When Al₄PdIrBa₂ [Amm2] is calculated with r²SCAN, the 44 component of the elastic stiffness tensor in Voigt notation is 14.0 GPa, the 55 component of the elastic stiffness tensor in Voigt notation is 22.7 GPa and the 66 component of the elastic stiffness tensor in Voigt notation is 55.4 GPa.

We ran r2SCAN+U on Mn₇SrO₁₂ [Im3̄] and found that its on-site magnetic moment m_O is -0.04 μB.

When IrSr₃O₆ [P1] is calculated with r²SCAN, the 11 component of the elastic stiffness tensor in Voigt notation is 162 GPa, the 12 component of the elastic stiffness tensor in Voigt notation is 85.2 GPa, the 13 component of the elastic stiffness tensor in Voigt notation is 73.3 GPa, the 22 component of the elastic stiffness tensor in Voigt notation is 140 GPa, the 23 component of the elastic stiffness tensor in Voigt notation is 69.9 GPa and the 33 component of the elastic stiffness tensor in Voigt notation is 169 GPa.

We ran r²SCAN on a carbon-for-oxygen substitution in a-InGaZnO₄ (site average, E_F − E_V = 0, references: C (graphite), O₂ (molecule)) (remark: the same calculation in HSE06 failed its lab check; a learned potential made the glass) and found that its formation energy for q = +2 is 2.88 eV, its formation energy for q = +1 is 4.62 eV, its formation energy for q = 0 is 6.62 eV, its formation energy for q = -1 is 8.47 eV and its formation energy for q = -2 is 10.35 eV.

When MoIrCuAl5 [P3m1] is calculated with r²SCAN, the theoretical VBM–CBM gap is 0.00 eV.

We ran MACE-MPA-0 (machine-learned potential) on K₃RbS₂ [P4̄m2] and found that its C44 is 7.04 GPa, its VRH Poisson's ratio is 0.268, its longitudinal sound velocity v_l (polycrystalline) is 3.750 km s⁻¹, its v_t (polycrystal) is 2.111 km s⁻¹ and its θ_D^el is 210.8 K.

When copper dissolved at low concentration in D023 Pd₃Mn [I4/mmm] is calculated with r²SCAN (remark: it replaces Pd; with a chemical potential of -0.09 eV for the replaced atom), the solution energy relative to the elemental solute is -0.08 eV.

When Hf₃S₂Te₄ [P3m1] is calculated with MS-PBEl (remark: doubtful: it includes the strain energy of another functional's geometry), the ΔH_f is -1.05 eV/atom.

We ran WC on InSn₄AuSb₄ [P2] (pressurized to 1.5 GPa) and found that its DOS within ~0.2 eV of E_F is 0.492 states/eV per atom.

We ran r²SCAN on AgCoLa₄ [C2/c] and found that its net magnetic moment μ is 0.12 μB/atom.

When zircon-type VScO₄ is calculated with GGA-PBEsol, the minimum optical phonon frequency ω_min at the Γ point (imaginary modes negative) is 100.0 1/cm, the directionally averaged lattice thermal conductivity κ_L at 300 K is 3.687 W/mK, the basal-plane (⊥ c) lattice thermal conductivity at T = 300 K is 3.765 W/mK, the lattice thermal conductivity in the c direction at 300 K is 3.530 W/mK and the average lattice thermal conductivity of the isotopically pure crystal at 300 K is 3.689 W/mK.

When In₂Au₄AgBa [R3̄m] is calculated with r²SCAN, the mean Ba Bader volume is 27.6 Å3, the mean Ag Bader volume is 16.0 Å3, the mean Au Bader volume is 25.7 Å3 and the mean In Bader volume is 19.8 Å3.